Au6 Mg5 Sc1 (space group Immm) / r2SCAN meta-GGA / color coordinate L* 91 / CIELAB a* -1 / b* (CIELAB color) 4 / metric chroma C*ab 4